Computed values

MgZr4P6O24 (Pc) was studied in r²SCAN, where its nearest neighbours (P–O) equals 1.51 Å, its nearest neighbours (Mg–O) equals 1.99 Å and its nearest neighbours (Zr–O) equals 1.99 Å.

Within r2SCAN shifted to the HSE06 gap, SnSrO3 (C2/c) is found to have a refractive index at long wavelengths of 1.84, an electronic permittivity of 3.38, a refractive index at 589 nm of 1.87, a birefringence at long wavelengths of 0.030, a birefringence at 589 nm of 0.032 and a Abbe number of 36.

InZn2SbO6 (R3) was studied in r²SCAN, where its vibrational free energy (50 K) equals 64 meV/atom, its vibrational free energy (100 K) equals 62 meV/atom, its vibrational free energy (200 K) equals 53 meV/atom, its vibrational free energy (298 K) equals 35 meV/atom, its vibrational free energy (600 K) equals -54 meV/atom and its vibrational free energy (1000 K) equals -228 meV/atom.

Within r2SCAN+rVV10, C6H14CuN2O6 (P21) is found to have an electron mass (along b) of 21 m_e.

La2AsS (R-3m) was studied in r2SCAN+rVV10, where its mean Bader charge (La) equals 1.63 e, its mean Bader charge (As) equals -1.76 e and its mean Bader charge (S) equals -1.50 e.

Within r²SCAN, WMgCaBaN4 (P21/m) is found to have a formation energy of -1.14 eV per atom.

ReCs2Br4Cl2 (C2/m) was studied in r2SCAN+rVV10, where its nearest neighbours (Re–Cl) equals 2.37 Å, its nearest neighbours (Re–Br) equals 2.52 Å and its nearest neighbours (Cs–Br) equals 3.65 Å.

the 2D heterostructure ZrNCl/MoSi2N4 was studied in r2SCAN+rVV10, where its binding energy equals 16.61 meV/Å², its spacing equals 3.27 Å and its interface dipole equals 0.009 eV.

Hole-type charge carriers in GaSbO4 (Cmmm) was studied in HSE06+SOC, where its highest power factor over relaxation time (300 K) equals 4.8 ×10¹⁰ W/(m K² s), its highest power factor over relaxation time (600 K) equals 14 ×10¹⁰ W/(m K² s) and its highest power factor over relaxation time (900 K) equals 26 ×10¹⁰ W/(m K² s).

C8H16N6S2 (C2/c) was studied in r2SCAN+rVV10 shifted to the HSE06 gap, where its refractive index at 589 nm (at 29° from c) equals 1.68, its refractive index at 589 nm (along b) equals 1.77 and its refractive index at 589 nm (at 13° from a) equals 1.98.

Within r²SCAN, the (0001) surface of CaCu5-type SrCu5 (P6/mmm) (ending in 3 Cu over SrCu2) is found to have a work function of 4.28 eV.

Within r²SCAN, MnZr3 (Immm) is found to have a field gradient Vzz (Mn) of 0.75 ×10²¹ V/m², a field gradient's asymmetry (Mn) of 0.60, a quadrupole coupling size (Mn) of 6.02 MHz and a highest NQR line (Mn) of 1.70 MHz.

Au2Gd4O9 (Pbcn) was studied in r²SCAN, where its electron effective mass equals 1.50 electron masses.

Within r2SCAN+rVV10, CoNi3Se8 (C2/m) is found to have an exfoliation energy of 32.7 meV/Å², an exfoliation energy of 118 meV/atom, an exfoliation energy without relaxing the layer of 40.1 meV/Å², a layer states at Fermi level of 0.20 per eV per atom and a layer work function of 5.48 eV.

Within r²SCAN, ordered MgTe0.25Se0.75 (P-43m) is found to have a density of 3.42 g/cm³, an energy above competing phases of 21 meV/atom and a cohesive energy of 3.44 eV/atom.

Within PBEsol, WVS3Se (P3m1) is found to have a density of states within about 0.4 eV of the Fermi level of 0.290 states/eV per atom, a spin polarisation near the Fermi level of -25.26 % and a largest spin moment on one atom of 0.948 μB.

Within HSE06, the (001) surface of Ba2ErCl7 (P21/c) (ending in Cl over Ba, Cl and Cl, from the bulk band edges) (remark: 4f levels left out) is found to have a surface ionization energy of 7.51 eV.

Within EAM (force field), PdPt5Ag2 (Immm) (+0.8% uniaxial strain along [001]) is found to have a lowest optical phonon at the zone centre (negative if imaginary) of 67.27 cm⁻¹.

Within Boltzmann equation in r2SCAN+rVV10, InGeSe3 (P-31m) is found to have a share of the lattice thermal conductivity that is tunnelling between modes at 300 K by the Boltzmann equation in r2SCAN of 3.65 %, a ratio of the best direction's lattice thermal conductivity to the worst's at 300 K by the Boltzmann equation in r2SCAN of 3.55, a lattice thermal conductivity in its worst direction at 300 K by the Boltzmann equation in r2SCAN of 1.29 W/(m K), a mean width of the phonons, as a share of their frequency, at 300 K by the Boltzmann equation in r2SCAN of 1.89 % and a mean lattice thermal conductivity at 300 K by the Boltzmann equation in r2SCAN of 3.47 W/(m K).

Hole-type charge carriers in MgSeO3·2H2O (P21/c) was studied in r2SCAN+SOC (remark: The holes are so heavy that they may hop rather than move in bands, which the calculation assumes), where its Seebeck coefficient at 900 K (doping 1e+18 per cm³) equals 834 μV/K, its Seebeck coefficient at 900 K (doping 1e+19 per cm³) equals 635 μV/K, its Seebeck coefficient at 900 K (doping 1e+20 per cm³) equals 437 μV/K and its Seebeck coefficient at 900 K (doping 1e+21 per cm³) equals 238 μV/K.

FeBiBa2S5 (Pnma) (300 K) was studied in r2SCAN+rVV10, where its median free path (heat carriers) equals 34 nm, its median speed (heat carriers) equals 1.9 km/s and its median lifetime (heat carriers) equals 18 ps.

The random-alloy phase of (Ba0.875Sr0.125)2SiO4 (Pnma) was studied in r²SCAN, where its volume equals 15.8 Å³ per atom.

tetragonal TmOI(001) on top of TiSi2-type RuAl2(001) was studied in r2SCAN+rVV10, where its work of separation equals 0.335 J/m², its shortest distance across equals 2.95 Å and its interface dipole equals -1.23 eV.

In3Au10Ca4 (Cmce) was studied in r²SCAN, where its states at Fermi level with spin-orbit coupling equals 0.31 per eV per atom.

PtOsSc2 (Fm-3m) was studied in r²SCAN, where its interband ε2 (3 eV) equals 9.4 and its interband ε2 (5 eV) equals 14.

Within r2SCAN+U, Fe3YSr2O8 (P4/mmm) is found to have a percent change of axes for 1 percent of volume (a) of 0.24 and a percent change of axes for 1 percent of volume (c) of 0.53.

Within r2SCAN+rVV10, P63/mmc Ru(10-11) on I41/amd SrCu2O2(100) is found to have a shortest distance across of 2.16 Å and an interface dipole of 1.77 eV.

Within r2SCAN+rVV10, BiGaTe (Cm) is found to have a nearest neighbours (Ga–Te) of 2.66 Å and a nearest neighbours (Bi–Ga) of 2.71 Å.

Pb2CuNpS5 (Cmc21) was studied in r²SCAN, where its formation energy equals -0.94 eV per atom.

Within r2SCAN shifted to the HSE06 gap, LuAgC2O6 (C2/c) is found to have an onset of direct absorption at 1 per μm of 5.64 eV, a computed onset above band gap of 0.75 eV, an onset of direct absorption at 10 per μm of 7.01 eV, a direct absorption at 589 nm of 0.00 per μm and an efficiency of an ideal solar cell 0.5 μm thick by direct absorption of 0.0 %.

TmNiSi2 (Cmcm) was studied in r²SCAN, where its interband ε2 (0.5 eV) equals 45, its interband ε2 (0.75 eV) equals 25, its interband ε2 (1 eV) equals 18, its interband ε2 (1.25 eV) equals 15, its interband ε2 (1.5 eV) equals 16 and its interband ε2 (2 eV) equals 17.

NbCo3Ba4O12 (P1) was studied in r2SCAN+U, where its mean phonon frequency (Ba) equals 107 cm-1, its mean phonon frequency (Co) equals 335 cm-1, its mean phonon frequency (Nb) equals 252 cm-1 and its mean phonon frequency (O) equals 414 cm-1.